r2SCAN+rVV10 gives BaTa2Se4 (Cmm2) a formation enthalpy of -1.31 eV/atom.
r2SCAN meta-GGA predicts that hexagonal CsPaS3 (P63/mmc, #194) has a theoretical density of 4.71 g/cm3, an energy above the convex hull of competing phases of 10 meV per atom and a cohesive energy (E_coh) of 5.02 eV/atom.
DFT-LDA gives tetragonal BInN2 (P-4m2, #115) a me* of 0.18 m₀.
r2SCAN+D3(BJ) gives a 2D slab of 3R-S2Ta (layer number N = 1) a cleaving energy of 0.44 J/m2.
optB88-vdW predicts that PtAg2 (P-3m1) has a mean density of states in a window of roughly ±0.2 eV centred on EF of 0.374 states/eV per atom, a Fermi velocity averaged over the Fermi surface of 8.652 10⁵ m/s, a Drude ħω_p (rms average over x, y and z) of 6.847 eV, an ab-plane unscreened plasma frequency of 7.389 eV, a Drude ħω_p (c-axis component) of 5.610 eV and a ⟨ρλ⟩ (orientational average) of 9.533 10⁻¹⁶ Ω m².
r2SCAN meta-GGA gives tetragonal C2RhU2 (I4/mmm, #139) a theoretical density of 13.17 g/cm3, an energy above the convex hull of competing phases of -7 meV per atom, a cohesive energy (E_coh) of 6.75 eV/atom and a DOS(EF) of 0.71 per eV per atom.
r2SCAN+rVV10 predicts that orthorhombic Br3CsPb has a theoretical density of 4.92 g/cm3, an energy above the convex hull of competing phases of 14 meV per atom and a cohesive energy (E_coh) of 3.14 eV/atom. When it is measured, the density is 4.86 g/cm³ (orthorhombic).
HSE06 hybrid DFT predicts that tetragonal AsIr2SbZr2 (P-4m2, #115) has a computed Eg^dir of 1.58 eV.
r2SCAN meta-GGA gives orthorhombic BeFLiO4S (C2221, #20) an electronic part of the relative permittivity at the r²SCAN level of 2.13.
r2SCAN meta-GGA gives tetragonal AlCaGaS4 (I-4, #82) a magnetization M of 0.00 Bohr magnetons per atom.
r2SCAN+rVV10 with independent particles and HSE06's gap, where absorption reaches 1 per μm predicts that hexagonal Ca2CuP3Zn2 (P63/mmc, #194) (remark: by direct transitions alone, 1.45 eV above the indirect gap) has a threshold energy hν for an absorption coefficient of 1 per micron of 2.33 eV.
r2SCAN+U+rVV10 predicts that orthorhombic Br2Mn (Pna21, #33) has a mean atomic volume of 30.9 Å^3/atom.